Computed values

FrCuZrS3 [#63]
functional: r²SCAN
hole mass (along a): 0.34 m_e
hole mass (along c): 0.83 m_e
hole mass (along b): 35 m_e

ScH2Cl3 [P63/mmc]
functional: r²SCAN+rVV10
hole mass (in the ab plane): 2.1 m_e
hole mass (along c): 3.4 m_e

Ga2S3 [Cm]
functional: r²SCAN+rVV10
hole mass (along b): 0.44 m_e
hole mass (at 27° from the normal to the ab plane): 6.0 m_e

C11H13N5 [P-1]
functional: r²SCAN+rVV10
hole mass (at 5° from a): 33 m_e

wurtzite-stannite Cu<sub>2</sub>MgSiSe<sub>4</sub>
functional: r²SCAN
hole mass (along a): 0.41 m_e
hole mass (along c): 2.0 m_e
hole mass (along b): 2.9 m_e

CaLaFeVO<sub>6</sub> [P1]
functional: r²SCAN+U
hole mass (at 2° from [1−10]): 8.9 m_e

Rb<sub>2</sub>TeI<sub>2</sub>Br<sub>4</sub> [I4/m]
functional: r²SCAN+rVV10
hole mass (in the ab plane): 2.1 m_e
hole mass (along c): 0.66 m_e

Li<sub>2</sub>MgHfSe<sub>4</sub> [P2/m]
functional: r²SCAN
hole mass (along b): 0.47 m_e
hole mass (at 2° from a): 0.76 m_e
hole mass (at 2° from the normal to the ab plane): 2.7 m_e